Compound	System	Method	Computed direct band gap [eV]
red lead (Pb3O4)	r2SCAN-optimized structure	B3LYP	2.56